DFT results

YMgAu$_2$Zn$_2$ (P$\bar{3}$m1, No. 164) | r2SCAN meta-GGA | unit-cell volume: 113.6 Å³ | number of atoms in the cell: 6
Si$_3$C (P$\bar{4}$m2, No. 115) | GFN1-xTB (tight binding) | unit-cell volume (Z = 1): 64.14 Å³ | volume per atom: 16.04 Å³
Cu$_4$GeO$_4$ (I$\bar{4}$m2, No. 119) | HSE06 hybrid DFT | unit-cell volume: 305.5 Å³ | number of formula units Z: 2 | volume per atom: 16.97 Å³
Zr$_2$PtAu$_3$ (P4mm, No. 99) | r2SCAN meta-GGA | unit-cell volume (6 atoms): 110.3 Å³
NaScBi$_2$O$_6$ (R3, No. 146) | r2SCAN meta-GGA | unit-cell volume (hexagonal axes, Z = 3): 421.0 Å³ | volume per atom: 14.03 Å³
ZnCdO$_2$ (Cm, No. 8) | DFT (PBE) | unit-cell volume (16 atoms): 230.6 Å³ | volume per atom: 14.41 Å³
BAlN$_2$ (P4/mmm, No. 123) | PET-OMat-S (machine-learned potential) | unit-cell volume: 28.60 Å³ | number of atoms in the cell: 4
MoNi3P5 (Pmn21) | r2SCAN+rVV10 | unit-cell volume (18 atoms): 236.7 Å³